TiO2, interstitial P (P_i) diffusion, rutile, q=+5 / r2SCAN meta-GGA (remark: In r2SCAN a form with the displaced host atom further from the guest, or the host further rearranged, lies up to 0.5 eV below the lowest compact form; this method missed its lab check) / migration barrier (along [0 0 1]): 0.68 eV